* triclinic C5H6AgClN4O6 (space group P-1): r2SCAN+rVV10 mean atoms-in-molecules (AIM) charge on Ag 0.64 e, mean atoms-in-molecules (AIM) charge on C 0.91 e, mean atoms-in-molecules (AIM) charge on O -1.11 e, mean atoms-in-molecules (AIM) charge on N -1.07 e, mean atoms-in-molecules (AIM) charge on H 0.41 e, mean atoms-in-molecules (AIM) charge on Cl 3.30 e
* half-Heusler MgNiBi: DFT-r2SCAN mean atoms-in-molecules (AIM) charge on Mg 1.57 e, mean atoms-in-molecules (AIM) charge on Ni -0.94 e, mean atoms-in-molecules (AIM) charge on Bi -0.63 e
* tetragonal CaSiP2 (space group I-42d): DFT-r2SCAN mean atoms-in-molecules (AIM) charge on Ca 1.48 e, mean atoms-in-molecules (AIM) charge on Si 2.14 e, mean atoms-in-molecules (AIM) charge on P -1.81 e
* NbPd2Se3 (space group P21/m): r2SCAN+rVV10 mean atoms-in-molecules (AIM) charge on Pd -0.08 e, mean atoms-in-molecules (AIM) charge on Nb 1.60 e, mean atoms-in-molecules (AIM) charge on Se -0.48 e
* Y2Fe2B2CN (space group P4mm): DFT-r2SCAN mean atoms-in-molecules (AIM) charge on Y 1.89 e, mean atoms-in-molecules (AIM) charge on Fe 0.11 e, mean atoms-in-molecules (AIM) charge on B 0.23 e, mean atoms-in-molecules (AIM) charge on C -2.33 e, mean atoms-in-molecules (AIM) charge on N -2.14 e
* rhombohedral Pt3ZnB (space group R-3m): DFT-r2SCAN mean atoms-in-molecules (AIM) charge on Pt -0.40 e, mean atoms-in-molecules (AIM) charge on Zn 0.69 e, mean atoms-in-molecules (AIM) charge on B 0.50 e
* monoclinic Mg17GaAl11 (space group Cm): DFT-r2SCAN mean atoms-in-molecules (AIM) charge on Mg 1.36 e, mean atoms-in-molecules (AIM) charge on Ga -2.25 e, mean atoms-in-molecules (AIM) charge on Al -1.91 e
* triclinic C15H7NO3S (space group P-1): r2SCAN+rVV10 mean atoms-in-molecules (AIM) charge on C 0.04 e, mean atoms-in-molecules (AIM) charge on O -0.73 e, mean atoms-in-molecules (AIM) charge on N 0.34 e, mean atoms-in-molecules (AIM) charge on S 0.32 e
* trigonal Cs3BaMg2Br9 (space group P-3m1): r2SCAN+rVV10 mean atoms-in-molecules (AIM) charge on Cs 0.87 e, mean atoms-in-molecules (AIM) charge on Ba 1.52 e, mean atoms-in-molecules (AIM) charge on Mg 1.72 e, mean atoms-in-molecules (AIM) charge on Br -0.84 e
* hexagonal V2GeN (space group P63/mmc): DFT-r2SCAN mean atoms-in-molecules (AIM) charge on V 1.28 e, mean atoms-in-molecules (AIM) charge on Ge -0.82 e, mean atoms-in-molecules (AIM) charge on N -1.75 e
* NbPtSi (space group Pnma): DFT-r2SCAN mean atoms-in-molecules (AIM) charge on Nb 1.21 e, mean atoms-in-molecules (AIM) charge on Pt -1.58 e, mean atoms-in-molecules (AIM) charge on Si 0.37 e
* hexagonal CaCu4Ga (space group P-6m2): DFT-r2SCAN mean atoms-in-molecules (AIM) charge on Ca 1.39 e, mean atoms-in-molecules (AIM) charge on Cu -0.30 e, mean atoms-in-molecules (AIM) charge on Ga -0.18 e
* triclinic La7AuBr12 (space group P-1): r2SCAN+rVV10 mean atoms-in-molecules (AIM) charge on La 1.64 e, mean atoms-in-molecules (AIM) charge on Au -2.52 e, mean atoms-in-molecules (AIM) charge on Br -0.74 e
* Na2CdUCl8 (space group P2/m): r2SCAN+U mean atoms-in-molecules (AIM) charge on Na 0.89 e, mean atoms-in-molecules (AIM) charge on Cd 1.23 e, mean atoms-in-molecules (AIM) charge on U 2.46 e, mean atoms-in-molecules (AIM) charge on Cl -0.68 e
* rhombohedral Sc3S2 (space group R-3c): DFT-r2SCAN mean atoms-in-molecules (AIM) charge on Sc 1.30 e, mean atoms-in-molecules (AIM) charge on S -1.95 e
* cubic CeCu3Mn4O12 (space group Im-3): r2SCAN+U mean atoms-in-molecules (AIM) charge on Ce 2.37 e, mean atoms-in-molecules (AIM) charge on Cu 1.19 e, mean atoms-in-molecules (AIM) charge on Mn 1.92 e, mean atoms-in-molecules (AIM) charge on O -1.14 e